Calculated properties

| compound | symmetry | method | remark | result |
|---|---|---|---|---|
| trigonal Li2SrO2 | No. 164 | r2SCAN | - | unit cell volume (5 atoms) 59.80 Å³ |
| hexagonal Ag3Si | No. 194 | HSE12s | - | unit cell volume (Z = 2) 135.9 Å³ |
| cubic BaCrH3 | No. 221 | r2SCAN | - | cell volume (5 atoms) 68.25 Å³ |
| Co2Ni4Pd3 | C2/m | r2SCAN | - | cell volume V 219.4 Å³; number of atoms in the cell 18; volume per atom 12.19 Å³ |
| orthorhombic AlSiP | No. 31 | r2SCAN+rVV10 | - | volume of the unit cell 244.9 Å³; number of atoms in the cell 12; volume per atom 20.41 Å³ |
| orthorhombic ScTiW | No. 74 | PET-OMat-S (machine-learned potential) | - | unit cell volume 230.8 Å³; number of formula units Z 4 |
| hexagonal tin dioxide | No. 180 | RPBE | - | unit cell volume (9 atoms) 213.7 Å³; volume per atom 23.74 Å³ |
| orthorhombic ZrSnS4 | No. 65 | PBEsol | - | volume of the unit cell (12 atoms) 272.9 Å³ |
| tetragonal HfCr2N3 | No. 139 | PBEsol | - | unit cell volume 117.0 Å³; number of formula units Z 2 |
| Ga2TeSe | R3m | PBEsol+D3 | - | cell volume V (hexagonal axes) 316.9 Å³; number of formula units Z 3 |
| rhombohedral Zn7Se5Te2 | No. 160 | PET-OMat-S+D3(BJ) (machine-learned potential) | - | unit cell volume (hexagonal axes) 1017 Å³; number of atoms in the cell 42 |
| cubic Cs2LiScF6 | No. 225 | r2SCAN | - | cell volume V 646.0 Å³; number of atoms in the cell 40; volume per atom 16.15 Å³ |
| ZrP2Se6 | R3 | optB86b-vdW | - | unit cell volume (hexagonal axes, 27 atoms) 729.0 Å³ |
| monoclinic ReFe | No. 12 | r2SCAN | - | unit-cell volume (8 atoms) 99.64 Å³ |
| orthorhombic Ag5Sb | No. 59 | r2SCAN | - | unit-cell volume 223.7 Å³; number of formula units Z 2; volume per atom 18.64 Å³ |
| orthorhombic nickel monosilicide | No. 59 | SevenNet-0 (machine-learned potential) | doubtful: it relaxed to a cell whose proportions differ from the given one's by over 8% | unit-cell volume (4 atoms) 46.71 Å³ |
| cuprite copper(I) oxide | - | LDA | - | unit cell volume (Z = 2) 72.51 Å³; volume per atom 12.09 Å³ |
| orthorhombic CoNiCu | No. 44 | PBE | - | unit cell volume (6 atoms) 67.30 Å³ |
| K2BaSrSb2 | P-4m2 | HSE06 | - | cell volume V 268.4 Å³; number of formula units Z 1 |
| rock-salt magnesium oxide | - | PBE+U | - | cell volume V 76.95 Å³; number of atoms in the cell 8 |
| NiRhAl2 | P4/mmm | PBEsol | - | cell volume V 50.26 Å³; number of formula units Z 1 |
| monoclinic InGaAl4SbAs5 | No. 8 | PBEsol | - | cell volume V 593.9 Å³; number of atoms in the cell 24; volume per atom 24.75 Å³ |
| In4NP2Sb | P-4m2 | PBEsol | - | unit cell volume 195.2 Å³; number of formula units Z 1 |
| Sc3Al4Ge2 | P-62m | LAK | - | unit cell volume 163.8 Å³; number of atoms in the cell 9 |